Task: estimate the HSE06 + SOC result for the Si–Si0.21875Ge0.78125 heterointerface, coherently strained to (001)-oriented Si.
Answer: conduction band offset (Si0.21875Ge0.78125 relative to Si) 0.286 eV, valence band offset (Si relative to Si0.21875Ge0.78125) -0.820 eV, calculated bandgap of Si 1.123 eV and calculated bandgap of Si0.21875Ge0.78125 0.590 eV

Q: What does r2SCAN give for OsKO4 (No. 88)?
A: The ΔE to next VB (same spin) is 2.95 eV.

Task: estimate the r2SCAN result for GaCaSbO5 (No. 15).
Answer: static dielectric constant ε0 12

Task: estimate the r2SCAN result for GaNi8B2 (No. 12).
Answer: plasma frequency 3.54 eV, r.m.s. Fermi speed 2.85 ×10⁵ m/s, electrical resistivity times electron MFP 12.0 ×10⁻¹⁶ Ω m², ωp,min 3.23 eV, largest intraband plasma frequency 3.95 eV and ρλ along the most favorable axis 9.96 ×10⁻¹⁶ Ω m²

Q: What does r2SCAN+U shifted to the HSE06 gap give for SrU(BO3)2 (R-3)?
A: The direct absorption edge (α = 1 μm⁻¹) is 4.01 eV, the calculated blueshift of the absorption onset from the bandgap is 0.58 eV, the direct absorption edge (α = 10 μm⁻¹) is 5.86 eV, the direct optical absorption coefficient α at λ = 589 nm is 0.00 per μm and the theoretical maximum power conversion efficiency of a 0.5 μm thick solar cell from direct absorption is 0.4 %.

Task: estimate the r2SCAN result for Ru3Ga2Al (Cmmm).
Answer: volume-normalised absorption cross-section of a small spherical particle in water over 400–700 nm 23 μm²/μm³ and volume-normalised absorption cross-section of a small spherical particle in water over 700–1350 nm 4.7 μm²/μm³

Task: estimate the HSE06 result for sodium hydrosulfide (No. 129).
Answer: calculated min. direct gap 3.73 eV

Task: estimate the r2SCAN result for RhCoY3 (No. 11) (remark: metallic, and in good metals electrons carry most of the heat).
Answer: B/G ratio 3.13, longitudinal speed of sound 3.96 km s⁻¹, shear wave velocity 1.87 km s⁻¹, mean sound velocity vm 2.11 km s⁻¹, θD 220 K and minimum lattice thermal conductivity 0.53 W/mK

Task: estimate the r2SCAN+rVV10 result for a-Te-As-Ge (30 at.% As and 26 at.% Ge, balance Te) (remark: a learned potential made the glass; this method failed its lab check; its conductivities tend to be low).
Answer: thermal conductivity (Allen-Feldman, 300 K) 0.143 W/mK and Dth at 300 K 0.111 mm²/s

Q: What does r2SCAN give for Sc5Ge3 (No. 193)?
A: The resistivity ρ at 300 K is 87 μΩ-cm.

Q: What does HSE06 give for ZnCoO(PO4) (P-1)?
A: The maximum absolute local magnetic moment on Co (atomic-sphere integration) is 3.02 μ_B.

Task: estimate the r2SCAN+rVV10 result for Au2PtF6 (No. 14).
Answer: energy above the convex hull 66 meV atom⁻¹, cohesive energy Ec 3.23 eV/atom, calculated density 9.13 g cm⁻³ and ΔHf (incl. SOC) -1.108 eV/atom

Q: What does HSE06 give for BaCa2As2O8 (No. 148)?
A: The calculated band gap is 6.0 eV.

Q: What does r2SCAN give for Co2NbV (P4/mmm)?
A: The mean density of states in a window of roughly ±0.4 eV centred on EF is 1.108 states/eV per atom, the highest Gamma-point phonon wavenumber of the calculated cell is 302.4 1/cm and the formation energy referenced to the P4/mmm phases of CoV and CoNb is 22.25 meV atom⁻¹.

Task: estimate the r2SCAN result for Al3CoY3Si2 (No. 189).
Answer: closest Co–Al contact distance 2.61 angstrom, closest Al–Si contact distance 2.71 angstrom and closest Y–Co contact distance 2.77 angstrom

Task: estimate the r2SCAN result for RuRhSr2O8 (No. 1).
Answer: magnetic moment per atom 0.0 μ_B/atom